DFT results

With r²SCAN+rVV10, we obtain for a Rh2P(111) (Fm-3m)/La2O3(0001) (P-3m1) junction a minimum interfacial distance of 2.15 Å and a potential step due to the interface dipole of 1.35 eV. With r²SCAN+rVV10, we obtain for a Zr5Te4(110) (I4/m)/PbTiO3(100) (Pm-3m) junction a minimum interfacial distance of 2.13 Å and a potential step due to the interface dipole of -0.115 eV. Calculations on a MoN(10-10) (P6_3mc)/ZnSe(100) (F-43m) junction with r²SCAN+rVV10 yield a minimum interfacial distance of 2.04 Å. With r²SCAN+rVV10, we obtain for a SiO2(001) (P4_12_12)/SnTe(100) (Fm-3m) junction a minimum interfacial distance of 2.08 Å. Calculations on a TaMoN(001) (P4/nmm)/ZrO2(001) (P4_2/nmc) junction with r²SCAN+rVV10 yield a minimum interfacial distance of 2.09 Å and a potential step due to the interface dipole of -0.841 eV. Calculations on a TiO2(101) (I4_1/amd)/SiO2(10-10) (P3_221) junction with r²SCAN+rVV10 yield a minimum interfacial distance of 1.63 Å. Calculations on a ZrTe(10-10) (P-6m2)/ZnRh2O4(100) (Fd-3m) junction with r²SCAN+rVV10 yield a minimum interfacial distance of 1.93 Å and a potential step due to the interface dipole of -0.60 eV. Calculations on a Ta2B(101) (I4/mcm)/ZnSb2O6(100) (P4_2/mnm) junction with r²SCAN+rVV10 yield a minimum interfacial distance of 1.93 Å and a potential step due to the interface dipole of -2.36 eV.